## YScInN3 (space group Imm2)
PBEsol results
volume of the unit cell (Z = 2): 152.6 Å³

## triclinic CdC12N2H10Br2 (space group P-1)
r2SCAN+rVV10 results
volume of the unit cell (27 atoms): 305.4 Å³
volume per atom: 11.31 Å³

## monoclinic VNiSi (space group C2/m)
HSE03 results
volume of the unit cell: 144.8 Å³
number of atoms in the cell: 12
volume per atom: 12.07 Å³

## Ti3B (space group P21/m)
r2SCAN results
volume of the unit cell (Z = 12): 671.5 Å³

## orthorhombic CoAg3 (space group Pmmm)
PBE results
volume of the unit cell: 65.49 Å³
number of atoms in the cell: 4

## hexagonal Ca3Mg6Sn2Si3 (space group P63/m)
r2SCAN results
volume of the unit cell (Z = 2): 655.2 Å³
volume per atom: 23.40 Å³

## trigonal Mg2MnF6 (space group P-31m)
r2SCAN+U results
volume of the unit cell (9 atoms): 103.4 Å³

## cubic Tl6CdBr8 (space group Fm-3m)
r2SCAN+rVV10 results
volume of the unit cell (60 atoms): 2245 Å³
volume per atom: 37.42 Å³

## tetragonal Pd6NiBi (space group P4/mmm)
PBEsol results
volume of the unit cell (8 atoms): 121.7 Å³

## rock-salt AgF (space group Fm-3m)
LDA results
volume of the unit cell: 109.9 Å³
number of formula units Z: 4

## hexagonal La2FeGa3 (space group P63/mmc)
r2SCAN results
volume of the unit cell (12 atoms): 251.5 Å³

## orthorhombic Ni3AgAs3 (space group Pmmn)
r2SCAN+rVV10 results
volume of the unit cell: 819.8 Å³
number of formula units Z: 8
volume per atom: 14.64 Å³